DFT results

Compound  Symmetry  System  Method  Mean isomer shift against Ir metal [mm/s]
La2Ir3Al9  C2/c  193Ir Mössbauer spectrum  r²SCAN  0.30
hexagonal Ir9In5B4  P-62m  193Ir Mössbauer spectrum  r²SCAN  -0.55
hexagonal Ir7Sn4B3  P63/m  193Ir Mössbauer spectrum  r²SCAN  -0.65
Sc2Ir5Sn  Pbam  193Ir Mössbauer spectrum  r²SCAN  0.19
BaIr2Si2  P21/c  193Ir Mössbauer spectrum  r²SCAN  0.49
tetragonal Ir3ZnIn2  P4/mmm  193Ir Mössbauer spectrum  r²SCAN  -1.53